First-principles data

Q: What does r²SCAN give for Ca3MgZn3 (Imm2, no. 44)?
A: The unit cell volume is 363.1 Å³ and the number of atoms in the cell is 14.

Task: estimate the r2SCAN+rVV10 result for β-titanium(III) bromide.
Answer: unit cell volume (8 atoms) 225.9 Å³ and volume per atom 28.24 Å³

Task: estimate the LDA result for B2 NiGa (Pm-3m).
Answer: unit-cell volume 22.94 Å³ and number of atoms in the cell 2

Task: estimate the HSE06+D3 result for HTe2V (R3m, no. 160).
Answer: unit cell volume (hexagonal axes) 217.7 Å³, number of atoms in the cell 12 and volume per atom 18.14 Å³

Task: estimate the r²SCAN result for Li2CoTe2 (Pmma).
Answer: cell volume 502.4 Å³ and number of atoms in the cell 20

Task: estimate the r²SCAN result for AgAsHgS3 (Cc, no. 9).
Answer: cell volume 544.6 Å³ and number of atoms in the cell 24

Q: What does r²SCAN give for MgSe2Zn (R-3m, no. 166)?
A: The cell volume V (hexagonal axes) is 236.1 Å³, the number of formula units Z is 3 and the volume per atom is 19.68 Å³.

Task: estimate the MACE-MPA-0 (machine-learned potential) result for L12 CrPd3 (Pm-3m) (remark: not the ground state).
Answer: conventional cell volume 60.41 Å³, number of atoms in the cell 4 and volume per atom 15.10 Å³